r2SCAN+SOC gives triclinic Cu2TlAlSeS3 in P1, No. 1 a volume of the unit cell (8 atoms) of 167.7 Å³ and a volume per atom of 20.96 Å³.
r2SCAN predicts that monoclinic V6NiIr5 in P2/m, No. 10 has a volume of the unit cell of 161.2 Å³ and a number of formula units Z of 1.
r2SCAN predicts that Mn4ZnInN2 in P-6m2 has a volume of the unit cell of 106.3 Å³ and a number of atoms in the cell of 8.
r2SCAN+rVV10 predicts that CO2 in C2/m has a volume of the unit cell (Z = 24) of 722.2 Å³ and a volume per atom of 10.03 Å³.
r2SCAN gives orthorhombic La3IrSi2 in Pnma, No. 62 a volume of the unit cell of 627.8 Å³ and a number of formula units Z of 4.
r2SCAN gives orthorhombic RhGeTe in Pbca, No. 61 a volume of the unit cell of 476.6 Å³ and a number of formula units Z of 8.
LDA predicts that hexagonal BaCaOTe in P6_3mc, No. 186 has a volume of the unit cell of 230.5 Å³ and a number of atoms in the cell of 8.
LDA gives β-TaRu a volume of the unit cell (2 atoms) of 30.48 Å³.
HSE06 predicts that tetragonal KLuTa2O7 in I-4m2, No. 119 has a volume of the unit cell of 297.4 Å³ and a number of atoms in the cell of 22.
r2SCAN predicts that orthorhombic Y2MnNi2 in Immm, No. 71 has a volume of the unit cell (Z = 2) of 188.5 Å³.
r2SCAN predicts that hexagonal TiV3N4 in P6_3/mmc, No. 194 has a volume of the unit cell of 140.2 Å³ and a number of formula units Z of 2.
r2SCAN predicts that TcCo5Ga2 in I4/mmm has a volume of the unit cell (16 atoms) of 191.0 Å³ and a volume per atom of 11.94 Å³.